r2SCAN predicts that amorphous Zr67Cu33 (remark: a learned potential made the glass; this method failed its lab check) has a total thermal conductivity (100 K) of 2.03 W/(m K), a total thermal conductivity (150 K) of 2.86 W/(m K), a total thermal conductivity (200 K) of 3.65 W/(m K), a total thermal conductivity (250 K) of 4.44 W/(m K), a total thermal conductivity (400 K) of 6.80 W/(m K) and a total thermal conductivity (500 K) of 8.38 W/(m K). r2SCAN predicts that amorphous Ti60Si40 (remark: a learned potential made the glass; this method failed its lab check) has a total thermal conductivity (600 K) of 7.88 W/(m K). r2SCAN gives a-Zr$_{61}$Si$_{39}$ (remark: a learned potential made the glass; this method failed its lab check) a total thermal conductivity (600 K) of 7.40 W/(m K). r2SCAN predicts that a-Ti$_{70}$B$_{30}$ (at.%) (remark: a learned potential made the glass; this method failed its lab check) has a total thermal conductivity (600 K) of 7.89 W/(m K).